Simulation summary

At the DFT-r2SCAN level, Al3Hf3RuSi2 in No. 189 shows a CIE L* of 77, a redness (a*) of 5, a yellowness (b*) of 0.00 and a chroma in the CIE L*a*b* colour space of 5.
According to r2SCAN+rVV10, AuPoRb in No. 51 has a mean Rb Bader volume of 29.8 Å3, a mean Au Bader volume of 32.1 Å3 and a mean Po Bader volume of 49.3 Å3.
At the DFT-r2SCAN level, β-ErLiO2 shows an energy offset between the first and second valence bands of 0.00 eV.
According to r2SCAN with HSE06 band edges, CaSn3 on ZnO(10-10) (remark: this method failed its lab check) has a Φ_Bn of -0.12 eV and a Φ_Bp of 2.62 eV.
According to r2SCAN+rVV10, cubic InP (111)B with a hexagonal BaAgSb (0001) overlayer has a W_sep of 1.27 J/m^2, a minimum distance across the interface d_min of 2.85 angstrom and a dipole-induced potential shift at the interface of -2.94 eV.
According to DFT-r2SCAN, B6O18RhSr6Y in No. 148 has an α_e of 8.66, a hole polaron coupling constant (Froehlich alpha) of 13.8 and an average energy of the polar longitudinal-optic modes of 53 meV.
At the r2SCAN+rVV10 and r2SCAN level, AgAlSTe in No. 9 shows an average energy of the polar longitudinal-optic modes of 36 meV.
At the DFT-r2SCAN level, wurtzite boron monophosphide(10-10) in No. 186 (top layer BP, then BP) shows a B surface-atom displacement along the outward normal, referenced to the slab center of -0.33 angstrom and a P surface-atom displacement along the outward normal, referenced to the slab center of 0.01 angstrom.